Computed values

Compound & Space group & Method & Result \\
\hline
monoclinic Sr$_2$(SeO$_4$)F$_2$ & C2/c & DFT-r2SCAN & electric field gradient V$_{zz}$ at Sr 1.81 ×10²¹ V/m²; EFG asymmetry (Sr) 0.90; abs(C$_Q$) for Sr 13.4 MHz; highest zero-field quadrupole resonance frequency of the Sr nuclei 2.07 MHz; electric field gradient V$_{zz}$ at Se 1.66 ×10²¹ V/m²; EFG asymmetry (Se) 0.51 \\
Na3Tl3SnI8 & R-3m & r2SCAN+rVV10 & electric field gradient V$_{zz}$ at Na 0.058 ×10²¹ V/m²; EFG asymmetry (Na) 0.08; abs(C$_Q$) for Na 0.147 MHz; highest zero-field quadrupole resonance frequency of the Na nuclei 0.073 MHz; electric field gradient V$_{zz}$ at Tl -3.79 ×10²¹ V/m²; EFG asymmetry (Tl) 0.25 \\